First-principles data

## Zr4Ti2NbN7 [R-3m, rhombohedral], Zr-site Sc (site 2 of 2), 8.33% Sc doping
r2SCAN results
a: 3.156 angstrom
unit cell dimension c: 54.02 angstrom
mean dopant-site bond length (CN = 6): 2.238 angstrom
relative change in volume per atom: -0.392 %

## Sc4TiNi5 [P4/mmm]
r2SCAN results
a: 3.102 angstrom
unit cell dimension c: 15.79 angstrom
density: 5.695 g/cm3
mean NN distance: 2.668 angstrom

## cubic aluminium nitride [F-43m, cubic]
r²SCANh results
a: 4.361 angstrom
expt.: a = 4.38 Å (zincblende, 298 K)

## MgDy2Co2 [Immm, orthorhombic], at p = 1.5 GPa
PBEsol results
a: 4.141 angstrom
b: 5.515 angstrom
unit cell dimension c: 7.963 angstrom
density: 8.532 g/cm3
mean NN distance: 2.566 angstrom
average distance from the Dy site to its 15 nearest neighbors: 3.148 angstrom